formula	space group	case	method	result	measured
TeSeO4	Ima2	-	DFT-r2SCAN	density 4.76 g/cc; signed distance to the hull of all other phases (positive above) -11 meV atom⁻¹; atomisation energy per atom 3.59 eV atom⁻¹	TeSeO4 (Cc): density 4.927 g/cm³ (X-ray diffraction)
Ra2AcTaO6	C2/m	-	DFT-r2SCAN	density 9.15 g/cc; signed distance to the hull of all other phases (positive above) -17 meV atom⁻¹; atomisation energy per atom 6.42 eV atom⁻¹	-
Fe4O5	Cmcm	-	r²SCAN+U	density 5.55 g/cc	-
HfCrGe	P4/nmm	no spin	DFT-r2SCAN	density 10.66 g/cc; atomisation energy per atom 4.93 eV atom⁻¹; D(EF) 0.71 per eV per atom	-
AlGe2HTe	P3m1	-	r²SCAN+rVV10	density 4.24 g/cc; signed distance to the hull of all other phases (positive above) 52 meV atom⁻¹; atomisation energy per atom 3.49 eV atom⁻¹	-
K2Sn2BiAs	P21	-	DFT-r2SCAN	density 4.65 g/cc; signed distance to the hull of all other phases (positive above) 43 meV atom⁻¹; atomisation energy per atom 2.61 eV atom⁻¹	-
RbRuO2F2	P4/mmm	-	r²SCAN+rVV10	density 4.79 g/cc; atomisation energy per atom 4.45 eV atom⁻¹; D(EF) 0.36 per eV per atom	-
Ba2VN3	Cmce	-	r²SCAN+rVV10	density 5.59 g/cc; atomisation energy per atom 5.32 eV atom⁻¹	-
Lu4O5Se	P-3m1	-	r²SCAN+rVV10	density 10.05 g/cc; atomisation energy per atom 7.14 eV atom⁻¹	-
NaAg2MnCl6	C2/m	-	r²SCAN+U+rVV10	density 3.59 g/cc; signed distance to the hull of all other phases (positive above) 42 meV atom⁻¹; D(EF) 0.44 per eV per atom	-
LiCoPdF6	P-31c	-	DFT-PBE	density 4.59 g/cc; signed distance to the hull of all other phases (positive above) 30 meV atom⁻¹; atomisation energy per atom 3.74 eV atom⁻¹; D(EF) 0.50 per eV per atom	-
VOF2	P4mm	-	r²SCAN+rVV10	density 3.19 g/cc; atomisation energy per atom 5.38 eV atom⁻¹	VOF2 (phase not stated): density 3.396 g/cm³ (293 K, pycnometry)